DFT results

Electron carriers in hexagonal BaSb (P-62m) was studied in HSE06+SOC, where its thermoelectric power at room temperature and a carrier density of 1e+18 cm⁻³ equals -416 μV K⁻¹, its thermoelectric power at room temperature and a carrier density of 1e+19 cm⁻³ equals -228 μV K⁻¹, its thermoelectric power at room temperature and a carrier density of 1e+20 cm⁻³ equals -94 μV K⁻¹ and its thermoelectric power at room temperature and a carrier density of 1e+21 cm⁻³ equals -46 μV K⁻¹.
Within HSE06+SOC, holes in Sr3SbN (P63/mmc) is found to have a thermoelectric power at room temperature and a carrier density of 1e+18 cm⁻³ of 323 μV K⁻¹, a thermoelectric power at room temperature and a carrier density of 1e+19 cm⁻³ of 147 μV K⁻¹ and a thermoelectric power at room temperature and a carrier density of 1e+20 cm⁻³ of 51 μV K⁻¹.
Within HSE06+SOC, electron carriers in tetragonal Sn2InBr5 (I4/mcm) is found to have a thermoelectric power at room temperature and a carrier density of 1e+18 cm⁻³ of -490 μV K⁻¹, a thermoelectric power at room temperature and a carrier density of 1e+19 cm⁻³ of -293 μV K⁻¹, a thermoelectric power at room temperature and a carrier density of 1e+20 cm⁻³ of -106 μV K⁻¹ and a thermoelectric power at room temperature and a carrier density of 1e+21 cm⁻³ of -45 μV K⁻¹.
Within r²SCAN+SOC, hole-type charge carriers in monoclinic La2O6S (C2/c) is found to have a thermoelectric power at room temperature and a carrier density of 1e+18 cm⁻³ of 780 μV K⁻¹, a thermoelectric power at room temperature and a carrier density of 1e+19 cm⁻³ of 582 μV K⁻¹, a thermoelectric power at room temperature and a carrier density of 1e+20 cm⁻³ of 383 μV K⁻¹ and a thermoelectric power at room temperature and a carrier density of 1e+21 cm⁻³ of 185 μV K⁻¹.
Hole-type charge carriers in trigonal TaGa3Ca3Si2O14 (P321) was studied in r²SCAN+SOC (remark: The holes are so heavy that they may hop rather than move in bands, which the calculation assumes), where its thermoelectric power at room temperature and a carrier density of 1e+18 cm⁻³ equals 816 μV K⁻¹, its thermoelectric power at room temperature and a carrier density of 1e+19 cm⁻³ equals 618 μV K⁻¹, its thermoelectric power at room temperature and a carrier density of 1e+20 cm⁻³ equals 420 μV K⁻¹ and its thermoelectric power at room temperature and a carrier density of 1e+21 cm⁻³ equals 222 μV K⁻¹.
Within HSE06+SOC, hole-type charge carriers in orthorhombic ZnK2H4 (Pnma) is found to have a thermoelectric power at room temperature and a carrier density of 1e+18 cm⁻³ of 635 μV K⁻¹, a thermoelectric power at room temperature and a carrier density of 1e+19 cm⁻³ of 437 μV K⁻¹, a thermoelectric power at room temperature and a carrier density of 1e+20 cm⁻³ of 244 μV K⁻¹ and a thermoelectric power at room temperature and a carrier density of 1e+21 cm⁻³ of 80 μV K⁻¹.
Within r²SCAN+SOC, hole-type charge carriers in rhombohedral ScY3O6 (R-3) (remark: The holes are so heavy that they may hop rather than move in bands, which the calculation assumes) is found to have a thermoelectric power at room temperature and a carrier density of 1e+18 cm⁻³ of 778 μV K⁻¹, a thermoelectric power at room temperature and a carrier density of 1e+19 cm⁻³ of 580 μV K⁻¹, a thermoelectric power at room temperature and a carrier density of 1e+20 cm⁻³ of 382 μV K⁻¹ and a thermoelectric power at room temperature and a carrier density of 1e+21 cm⁻³ of 190 μV K⁻¹.
Electron carriers in rhombohedral Pt2RbS3 (R-3m) was studied in r²SCAN+SOC, where its thermoelectric power at room temperature and a carrier density of 1e+18 cm⁻³ equals -537 μV K⁻¹, its thermoelectric power at room temperature and a carrier density of 1e+19 cm⁻³ equals -340 μV K⁻¹, its thermoelectric power at room temperature and a carrier density of 1e+20 cm⁻³ equals -158 μV K⁻¹ and its thermoelectric power at room temperature and a carrier density of 1e+21 cm⁻³ equals -45 μV K⁻¹.
Within r²SCAN+SOC, hole-type charge carriers in rhombohedral InYBa3S6 (R-3c) is found to have a thermoelectric power at room temperature and a carrier density of 1e+18 cm⁻³ of 674 μV K⁻¹, a thermoelectric power at room temperature and a carrier density of 1e+19 cm⁻³ of 476 μV K⁻¹, a thermoelectric power at room temperature and a carrier density of 1e+20 cm⁻³ of 282 μV K⁻¹ and a thermoelectric power at room temperature and a carrier density of 1e+21 cm⁻³ of 110 μV K⁻¹.
Electron carriers in orthorhombic ZrZnSr2S5 (Cmc21) was studied in r²SCAN+SOC, where its thermoelectric power at room temperature and a carrier density of 1e+18 cm⁻³ equals -514 μV K⁻¹, its thermoelectric power at room temperature and a carrier density of 1e+19 cm⁻³ equals -318 μV K⁻¹, its thermoelectric power at room temperature and a carrier density of 1e+20 cm⁻³ equals -134 μV K⁻¹ and its thermoelectric power at room temperature and a carrier density of 1e+21 cm⁻³ equals -22 μV K⁻¹.
Holes in C18H6Mg3O12 (R-3) was studied in r²SCAN+SOC (remark: The holes are so heavy that they may hop rather than move in bands, which the calculation assumes), where its thermoelectric power at room temperature and a carrier density of 1e+18 cm⁻³ equals 762 μV K⁻¹, its thermoelectric power at room temperature and a carrier density of 1e+19 cm⁻³ equals 563 μV K⁻¹, its thermoelectric power at room temperature and a carrier density of 1e+20 cm⁻³ equals 365 μV K⁻¹ and its thermoelectric power at room temperature and a carrier density of 1e+21 cm⁻³ equals 171 μV K⁻¹.
Holes in BaSrZr2O6 (Cmmm) was studied in r²SCAN+SOC, where its thermoelectric power at room temperature and a carrier density of 1e+18 cm⁻³ equals 673 μV K⁻¹, its thermoelectric power at room temperature and a carrier density of 1e+19 cm⁻³ equals 476 μV K⁻¹, its thermoelectric power at room temperature and a carrier density of 1e+20 cm⁻³ equals 290 μV K⁻¹ and its thermoelectric power at room temperature and a carrier density of 1e+21 cm⁻³ equals 141 μV K⁻¹.
Holes in Ag3SbS3 (P21/c) was studied in r²SCAN+SOC, where its thermoelectric power at room temperature and a carrier density of 1e+18 cm⁻³ equals 645 μV K⁻¹, its thermoelectric power at room temperature and a carrier density of 1e+19 cm⁻³ equals 447 μV K⁻¹, its thermoelectric power at room temperature and a carrier density of 1e+20 cm⁻³ equals 255 μV K⁻¹ and its thermoelectric power at room temperature and a carrier density of 1e+21 cm⁻³ equals 80 μV K⁻¹.
Within HSE06+SOC, holes in BaZnSi (P63/mmc) is found to have a thermoelectric power at room temperature and a carrier density of 1e+18 cm⁻³ of 1 μV K⁻¹, a thermoelectric power at room temperature and a carrier density of 1e+19 cm⁻³ of 1 μV K⁻¹ and a thermoelectric power at room temperature and a carrier density of 1e+20 cm⁻³ of 1 μV K⁻¹.
Within HSE06+SOC, hole-type charge carriers in monoclinic VGaO4 (C2/m) is found to have a thermoelectric power at room temperature and a carrier density of 1e+18 cm⁻³ of 716 μV K⁻¹, a thermoelectric power at room temperature and a carrier density of 1e+19 cm⁻³ of 518 μV K⁻¹, a thermoelectric power at room temperature and a carrier density of 1e+20 cm⁻³ of 323 μV K⁻¹ and a thermoelectric power at room temperature and a carrier density of 1e+21 cm⁻³ of 146 μV K⁻¹.
Hole-type charge carriers in rhombohedral TaInMg2O6 (R3) was studied in r²SCAN+SOC, where its thermoelectric power at room temperature and a carrier density of 1e+18 cm⁻³ equals 724 μV K⁻¹, its thermoelectric power at room temperature and a carrier density of 1e+19 cm⁻³ equals 526 μV K⁻¹, its thermoelectric power at room temperature and a carrier density of 1e+20 cm⁻³ equals 333 μV K⁻¹ and its thermoelectric power at room temperature and a carrier density of 1e+21 cm⁻³ equals 167 μV K⁻¹.